Computed values

According to r2SCAN, Zn2SiS4 (I-4) has a unit cell volume of 593.6 Å³ and a number of atoms in the cell of 28.